At the r2SCAN+SOC level, F6 Ga1 Zn1 (space group R-3) shows a μ<sub>orb</sub> of Zn (spins ∥ [0.54 1 −0.45]) of 0.011 μ_B and a μ<sub>orb</sub> of Zn (spins ∥ [1 −0.29 −0.05]) of 0.012 μ_B. At the r2SCAN+SOC level, Ce2 Co15 Ga2 (space group R-3m) shows an orbital magnetic moment of cerium with spins along c of -0.266 μ_B and a m<sub>L</sub>(Ce) with spins along the a direction of -0.255 μ_B. At the r2SCAN+SOC level, VPd14Al (space group P4/mmm) shows an orbital magnetic moment of vanadium with spins along c of 0.003 μ_B. According to r2SCAN+SOC, CoPd12Zn3 (space group P4/mmm) has an orbital magnetic moment of cobalt with spins along c of 0.080 μ_B and a m<sub>L</sub>(Co) with spins along the a direction of 0.081 μ_B. According to r2SCAN+SOC, vanadium monoxide (space group Pmmn) has a m<sub>L</sub>(V) with spins along the a direction of -0.023 μ_B and a μ<sub>orb</sub> of V (spins ∥ b) of -0.024 μ_B. At the r2SCAN+SOC level, FrFe2Te3 (space group Cmcm) shows a m<sub>L</sub>(Fe) with spins along the a direction of 0.106 μ_B and an orbital magnetic moment of iron with spins along c of 0.108 μ_B. At the r2SCAN+SOC level, Sr4Sb2N (space group I4/mmm) shows a m<sub>L</sub>(N) with spins along the a direction of -0.004 μ_B. At the r2SCAN+SOC level, Ni2 Rh1 Ti1 (space group P4/mmm) shows an orbital magnetic moment of titanium with spins along c of -0.003 μ_B, a m<sub>L</sub>(Ti) with spins along the a direction of -0.003 μ_B and a m<sub>L</sub>(Ni) with spins along the a direction of 0.022 μ_B. According to r2SCAN+SOC, V2CrCo3 (space group Cmmm) has an orbital magnetic moment of vanadium with spins along c of -0.003 μ_B and a m<sub>L</sub>(V) with spins along the a direction of 0.002 μ_B.